crystal; space group; theory; wire-grid polarizer extinction ratio at 248 nm [dB]; wire-grid polarizer transmittance at 248 nm [%]
K4Fe2O5; P21/c; Meep, on r2SCAN with the gap of HSE06; 7.7; 75
Sb3Te2; No. 166; Meep, on r2SCAN+rVV10; 13.2; 40
ZrPt2Se4; No. 88; Meep, on r2SCAN+rVV10 with the gap of HSE06; 40.5; 40
AlHf4N3; P63/mmc; Meep, on r2SCAN; 19.8; 46